DFT results

orthorhombic Ba₅SiBi₂ (Pnma, no. 62)
functional: r²SCAN+rVV10
E_hull: 0.0 meV per atom
E_coh: 3.58 eV per atom
volumetric mass density: 5.63 g/cm^3
E_form (SOC): -0.941 eV per atom

monoclinic PtAu₂F₆ (P2₁/c, no. 14)
functional: r²SCAN+rVV10
E_hull: 66 meV per atom
E_coh: 3.23 eV per atom
volumetric mass density: 9.13 g/cm^3
E_form (SOC): -1.108 eV per atom

beta-strontium imide
functional: DFT-r2SCAN
E_hull: 0.0 meV per atom
E_coh: 3.79 eV per atom
volumetric mass density: 4.10 g/cm^3

rhombohedral CeGa₃(BO₃)₄ (R32, no. 155)
functional: r²SCAN+U
E_hull: 7 meV per atom
volumetric mass density: 4.93 g/cm^3

monoclinic Nd₂Ta₂O₇Cl₂ (C2/m, no. 12)
functional: DFT-r2SCAN
remark: 4f levels left out
E_hull: 0.0 meV per atom
volumetric mass density: 7.23 g/cm^3
E_form (SOC): -3.263 eV per atom

triclinic Na₂CoU₂(C₂O₄)₆·4H₂O (P1̄, no. 2)
functional: r²SCAN+U
E_hull: 46 meV per atom
volumetric mass density: 3.35 g/cm^3

orthorhombic perovskite barium metaplumbate
functional: DFT-r2SCAN
E_hull: 0.0 meV per atom
E_coh: 4.59 eV per atom
volumetric mass density: 8.26 g/cm^3
E_form (SOC): -1.864 eV per atom
expt.: BaPbO3 (perovskite type): density = 8.352 g/cm³ (X-ray cell volume)

cubic Hg₃S₂F₂ (I2₁3, no. 199)
functional: DFT-r2SCAN
E_hull: 0.0 meV per atom
E_coh: 2.19 eV per atom
volumetric mass density: 8.53 g/cm^3
E_form (SOC): -0.899 eV per atom
expt.: density = 8.64 g/cm³ (powder, pycnometry)